First-principles data

formula; space group; theory; remark; result
BaTiN2; P4/nmm; PBEsol; doubtful; conduction-band effective mass 0.22 m_e
Tl2BiSbS4; Imma; r2SCAN+rVV10; -; "Vzz at the Bi nucleus 1.45 ×10²¹ V/m²; quadrupole asymmetry parameter for bismuth 0.15; absolute value of eQV_zz/h at the bismuth nucleus 14.8 MHz; highest-frequency Bi NQR line 2.46 MHz; Vzz at the Sb nucleus 1.55 ×10²¹ V/m²; quadrupole asymmetry parameter for antimony 0.06"
GeNTe; Cm; r2SCAN+rVV10; -; "N–N nearest-neighbor distance 1.09 Å; distance between the nearest germanium and tellurium atoms 2.73 Å"
Na6OS2; P-3m1; SCAN+rVV10; -; directional harmonic mean hole mass ⟨1/mh*⟩⁻¹ 0.948 m_e